Calculated properties

We ran r2SCAN with HSE06 band edges on the Mn_Zn defect in wurtz-stannite copper zinc silicon sulfide (under the most favorable growth conditions for the defect) and found that its E_form at the VBM (q = -1) is 2.55 eV.